Simulation summary

* Pt$_3$Si$_2$ (#63): DFT-PBEsol volume of the unit cell 296.6 Å³, number of atoms in the cell 20, volume per atom 14.83 Å³
* ZrSc$_7$Sn$_4$ (#121): DFT-r2SCAN volume of the unit cell 570.3 Å³, number of atoms in the cell 24
* UIr3B4 (P63/m): DFT-r2SCAN volume of the unit cell (Z = 2) 186.4 Å³
* TaReO$_6$ (#4): DFT-r2SCAN volume of the unit cell (Z = 2) 213.0 Å³
* CH (#166): rev-vdW-DF2 volume of the unit cell (hexagonal axes) 155.3 Å³, number of formula units Z 12, volume per atom 6.470 Å³
* Rb$_2$LiTlI$_4$ (#10): DFT-r2SCAN volume of the unit cell 345.4 Å³, number of atoms in the cell 8
* chalcopyrite BeGeN$_2$: DFT-r2SCAN volume of the unit cell 147.0 Å³, number of formula units Z 4
* MnCoIn (#216): MACE-MPA-0 (machine-learned potential) volume of the unit cell (12 atoms) 225.8 Å³, volume per atom 18.82 Å³